DFT results

Task: estimate the DFT-PBEsol result for a neutral Mn-on-Ga antisite in MnCoGa2 (I4/mmm) (32-atom cell, from the pure elements).
Answer: formation enthalpy 0.40 eV

Task: estimate the DFT-r2SCAN result for a neutral Cu vacancy (V(Cu)) (3-fold site) in covellite CuS (P6₃/mmc) (S-rich limit, 36-atom supercell).
Answer: formation enthalpy 0.31 eV

Task: estimate the optB86b-vdW result for a neutral Al-on-Nb antisite in MgNbRuAl (F-43m) (32-atom cell, from the pure elements) (remark: doubtful: it includes the strain energy of another functional's geometry).
Answer: formation enthalpy 0.67 eV

Task: estimate the PET-MAD-S 1.6 (machine-learned potential) result for a neutral Cd-on-Zn antisite (site 1 of 3) in Cd2Zn3S3Se2 (Cm) (30-atom cell, from the pure elements).
Answer: formation enthalpy 0.16 eV

Task: estimate the DFT-r2SCAN result for a neutral In vacancy (V(In)) in Ag₂ZnIn₂S₅ (Cm) (In-rich regime).
Answer: formation enthalpy 3.51 eV

Task: estimate the r2SCAN+D4 result for a neutral S vacancy (V(S)) in tungstenite (WS₂) (P6₃/mmc) (S-rich regime).
Answer: formation enthalpy 3.23 eV

Task: estimate the DFT (LDA) result for a neutral Pt vacancy (V(Pt)) in PtPdTe₂Se₂ (Pc) (24-atom cell, chemical potentials of the pure elements) (remark: doubtful: it includes the strain energy of another functional's geometry).
Answer: formation enthalpy 0.91 eV

Q: What does r2SCAN+rVV10 give for a neutral Te vacancy in YTe3 (Cmcm) (site 4c at 0 0.93 0.25, Te-rich)?
A: The formation enthalpy is 0.47 eV.

Q: What does r2SCAN+rVV10 give for a neutral Sn vacancy in Cd2Sn2SbAs3 (C2) (Sn-rich) (remark: ends as Sb on Sn's site beside a vacancy of Sb)?
A: The formation enthalpy is 1.46 eV.

Q: What does DFT-r2SCAN give for a neutral O vacancy (V(O)) in clinopyroxene ZnSiO₃ (8f site at (0.12, 0.26, 0.13), O-rich conditions)?
A: The formation enthalpy is 5.21 eV.

Q: What does DFT-r2SCAN give for a neutral B vacancy (V(B)) in Nb₃B₄ (Immm) (Wyckoff position 4i (0, 0, 0.44), B-rich limit)?
A: The formation enthalpy is 1.47 eV.

Q: What does r2SCAN+rVV10 give for a neutral K vacancy in C2H5KN3O4PS (P-1) (K-rich)?
A: The formation enthalpy is 5.35 eV.